Crystal & Symmetry & Functional & Result \\
\hline
monoclinic Ag$_3$Cu$_2$NiSn$_2$ & Pm & DFT (PBEsol) & unit cell volume 126.5 Å³; number of formula units Z 1 \\
monoclinic Al$_2$Ga$_3$InSSe$_5$ & Cm & PET-OMAD-S+D3(BJ) (machine-learned potential) & volume of the unit cell (24 atoms) 558.0 Å³ \\
Nb2WMo & P4mm & DFT (LDA) & unit cell volume 63.94 Å³; number of formula units Z 1 \\
Fr4CdNi3F12 & R-3m & r2SCAN+U & volume of the unit cell (hexagonal axes, Z = 3) 1038 Å³ \\
rhombohedral C$_3$Nb$_2$TaV & R3m & MACE-MPA-0 (machine-learned potential) & unit cell volume (hexagonal axes) 249.3 Å³; number of formula units Z 3 \\
Au2HfAl & Fm-3m & r2SCAN-L & unit-cell volume 287.7 Å³; number of atoms in the cell 16 \\
monoclinic Ba$_2$FeO$_3$ & P2$_1$/c & hybrid DFT (HSE06) & conventional cell volume 467.8 Å³; number of formula units Z 4; volume per atom 19.49 Å³ \\
NaV2SiO6 & C2 & r2SCAN+U & conventional cell volume 457.6 Å³; number of atoms in the cell 40; volume per atom 11.44 Å³ \\
orthorhombic CoNb & Pmma & HISS & volume of the conventional unit cell 55.05 Å³; number of atoms in the cell 4; volume per atom 13.76 Å³ \\
YSc4Ru5 & P4/mmm & DFT (r2SCAN) & volume of the unit cell 169.6 Å³; number of formula units Z 1; volume per atom 16.96 Å³ \\
rhombohedral Cs$_2$K$_2$P$_2$Zn & R$\bar{3}$m & WC & cell volume V (hexagonal axes) 782.1 Å³; number of atoms in the cell 21 \\
trigonal As$_2$PbSi & P3m1 & optB88-vdW & unit cell volume 121.9 Å³; number of atoms in the cell 4 \\